We ran DFT-HSE06 on the complex formed by a silicon atom occupying a zirconium lattice site and a scandium atom occupying a zirconium lattice site (Si_Zr–Sc_Zr) in monoclinic zirconium oxide (space group P2_1/c) (remark: the host may rearrange around Sc_Zr–Si_Zr(+1)) and found that its complex binding energy (Sc_Zr⁰ + Si_Zr⁺ -> (Sc_Zr-Si_Zr)⁺, > 0 is attractive) is 0.30 eV. We ran vdW-DF-cx on ordered GaAs0.4Sb0.6 (space group R3m) and found that its enthalpy of formation is -0.17 eV per atom.